Simulation summary

Zr₂Ru₃Ni (R-3m, #166)
functional: rVV10
atomic volume: 16 Å3/atom

Sr₂Cu₂S₃ (C2/m, #12)
functional: r2SCAN shifted to the HSE06 gap
refractive index in the long-wavelength limit: 2.47
ε_∞: 6.12
RI at 589 nm: 2.67
optical birefringence (λ → ∞): 0.084
birefringence (λ = 589 nm): 0.116
direct optical absorption onset E_onset at 1 μm⁻¹: 2.54 eV

KTlRuCl6 (C2)
functional: r2SCAN+rVV10
Ru 4d-band center vs. VBM (occupied states): -3.36 eV
chlorine 3p occupation number per atom: 5.4
Cl 3p-band center vs. VBM (occupied states): -2.78 eV

La₂ZrSe₅ (Pnma, #62)
functional: r2SCAN+rVV10
heat of formation: -2.1 eV/atom

NaNd₄N₂I₇ (Pna2₁, #33)
functional: r2SCAN+rVV10
atomic volume: 33 Å3/atom

Na₂GeSeTe (P2₁/m, #11)
functional: DFT-PBEsol
lowest q = 0 optical phonon frequency ν_opt (minus sign if imaginary): 40.23 cm⁻¹

V₄GaGe (P4/mmm, #123)
functional: SCAN+rVV10
density of states within about 0.2 eV of the Fermi energy: 0.695 states/eV per atom

Ba₅Mg₄Ga (P4/mmm, #123)
functional: DFT-r2SCAN
electric field gradient V_zz at Ga: -1.91 ×10²¹ V/m²
asymmetry parameter of the electric field gradient at Ga: 0.00
Ga quadrupolar coupling constant C_Q (absolute value): 7.90 MHz
frequency of the uppermost Ga NQR line: 3.95 MHz

ordered Mg₀.₁₂₅Zn₀.₈₇₅Se (F-43m, #216), Li_Mg, under the most favorable growth conditions for the defect
functional: r2SCAN with HSE06 band edges
ΔE_f(q = +1) with the Fermi energy at the VBM: 1.15 eV
ΔE_f(q = 0) with the Fermi energy at the VBM: 1.11 eV
ΔE_f(q = -1) with the Fermi energy at the VBM: 1.24 eV

β-Ag₂Te (P2₁/c, #14)
functional: DFT-r2SCAN
real permittivity ε′ at 633 nm: 15
optical dielectric constant (imaginary part, 633 nm): 12

K2Pd3As (R-3m)
functional: DFT-r2SCAN
interband ε_2 at 3 eV: 9.8
interband ε_2 at 5 eV: 4.2

CsCuCrTeSe₂ (P2₁/m, #11)
functional: r2SCAN+rVV10
electric field gradient V_zz at Cs: -9.83 ×10²¹ V/m²
asymmetry parameter of the electric field gradient at Cs: 0.66
Cs quadrupolar coupling constant C_Q (absolute value): 0.815 MHz
frequency of the uppermost Cs NQR line: 0.167 MHz
electric field gradient V_zz at Cu: -3.87 ×10²¹ V/m²
asymmetry parameter of the electric field gradient at Cu: 0.36

Ca₆Ag₅Al (Immm, #71)
functional: DFT-r2SCAN
spectral reflectance R(λ) at 450 nm: 44 %
spectral reflectance R(λ) at 550 nm: 53 %
spectral reflectance R(λ) at 633 nm: 59 %
spectral reflectance R(λ) at 650 nm: 61 %

FeAlTiO₅ (Cmc2₁, #36), 300 K
functional: r2SCAN+U
lattice heat conductivity: 10 W/(m K)
lattice thermal conductivity without isotope scattering: 10 W/(m K)
κ_lat (grain size 100 nm): 5.7 W/(m K)
lattice thermal diffusivity α_L: 3.8 mm²/s
C_V per unit volume: 2.75 MJ/(m³ K)
heat-capacity-weighted phonon–phonon linewidth in per cent of frequency: 2.6

Zr4Ni2Al5 (P2/m)
functional: DFT-r2SCAN
intraband plasma frequency: 3.11 eV
√⟨v_F²⟩: 3.71 ×10⁵ m/s
electrical resistivity times electron MFP: 20.4 ×10⁻¹⁶ Ω m²
lowest plasma frequency ω_p: 2.41 eV
maximum plasma energy ħω_p: 3.75 eV
product of resistivity and electron mean free path along the most favourable axis: 14.9 ×10⁻¹⁶ Ω m²

Hg₂GeSiP₄ (I-4, #82)
functional: DFT-r2SCAN
remark: signs depend on the cell's orientation
piezoelectric strain coefficient d14: 4.4 pC/N
piezoelectric strain coefficient d15: 0.2 pC/N
piezoelectric strain coefficient d31: -0.3 pC/N
piezoelectric strain coefficient d36: -4.7 pC/N